Simulation summary

crystal	space group	system	method	remark	result
FeCo2Ni	I4/mmm, No. 139	-	PBE	-	DOS within ~0.2 eV of E_F 0.989 states/eV per atom; avg. Fermi velocity v_F 3.055 10⁵ m/s; spin polarization near E_F -69.00 %; maximum spin magnetic moment on a single atom 2.602 μ_B
Ba2AlGeSi2	P-6m2, No. 187	-	PBEsol with the coupling to phonons	-	Sommerfeld coefficient 11.92 mJ/(mol K²)
cubic perovskite CsHgF3	-	-	PBE	-	calculated bandgap energy 0.83 eV
SrCa3	Pm-3m	-	PET-OMAD-S (machine-learned potential)	-	ΔH_f 0.01 eV per atom
Cu2ClBr	Pmc2_1, No. 26	(010)-oriented surface, 19.8 Å thick film	LDA	doubtful: it includes the strain energy of another functional's geometry	surface energy σ 0.03 J/m²
LaLuO3	P3m1, No. 156	(11-20)-oriented surface, 3.7 Å thick film	PBEsol	-	surface electron affinity χ 1.62 eV
BiB3S6	R3, No. 146	-	HSE06+D3	-	ΔH_f -0.39 eV per atom
AgCo3CrSe5	R3m, No. 160	-	r2SCAN	-	site magnetic moment (max.) 2.97 μ_B; net magnetization 0.00 T; lowest energy among non-FM spin configurations, referenced to FM -104.2 meV per magnetic atom